DFT results

Within PBEsol, Sr2Al3Zn (R-3m) is found to have a lowest optical-branch frequency at the BZ center (negative for an imaginary mode) of 108.3 cm-1, a phonon resistivity ρ_ph perpendicular to c at T = 300 K of 19.25 μΩ-cm, a phonon contribution to the c-axis resistivity at 300 K of 24.20 μΩ-cm, a λ of 0.526 and a mean free path of electrons at 300 K of 5.993 nm.
Within PET-OMAD-S (machine-learned potential), AlAsS2 (P2/c) is found to have a lowest optical-branch frequency at the BZ center (negative for an imaginary mode) of -123.1 cm-1.
Within PET-OMat-S (machine-learned potential), W3Rh5 (Amm2) (under 6 GPa) is found to have a lowest optical-branch frequency at the BZ center (negative for an imaginary mode) of 99.24 cm-1.
Within AM05, Ta2Cu (I4/mmm) is found to have a lowest optical-branch frequency at the BZ center (negative for an imaginary mode) of 97.70 cm-1.
Sc2RuNi (P4/mmm) (under 5 GPa) was studied in SevenNet-0 (machine-learned potential), where its lowest optical-branch frequency at the BZ center (negative for an imaginary mode) equals 69.67 cm-1.
Ru3ZnSi2 (P4/mmm) was studied in PBEsol, where its lowest optical-branch frequency at the BZ center (negative for an imaginary mode) equals 60.27 cm-1.
HfZrMn4 (F-43m) (uniaxial ε_[110] = +1%, ε_⊥ = 0) was studied in PET-OMat-S (machine-learned potential), where its lowest optical-branch frequency at the BZ center (negative for an imaginary mode) equals 130.8 cm-1.
Within PBEsol, BaSr2Ti3O9 (P4/mmm) is found to have a lowest optical-branch frequency at the BZ center (negative for an imaginary mode) of -122.9 cm-1.
Within PET-MAD-S 1.6 (machine-learned potential), Ca2GeF8 (C2/m) is found to have a lowest optical-branch frequency at the BZ center (negative for an imaginary mode) of 106.7 cm-1.
Within GFN1-xTB (tight binding), anti-rutile dititanium nitride (-3% equibiaxial strain in (110), other strain components zero) is found to have a lowest optical-branch frequency at the BZ center (negative for an imaginary mode) of -153.1 cm-1.
Co2N (Pnnm) was studied in r²SCAN, where its lowest optical-branch frequency at the BZ center (negative for an imaginary mode) equals 119.3 cm-1.
ZrMnCoGe (F-43m) (under biaxial strain of -1.5% in the (001) plane) was studied in r²SCAN, where its lowest optical-branch frequency at the BZ center (negative for an imaginary mode) equals 195.3 cm-1.